When Hf2VSnS8 [P2/m] is calculated with r2SCAN (remark: another spin order may be lower), the net magnetic moment is 1.00 μB/formula unit.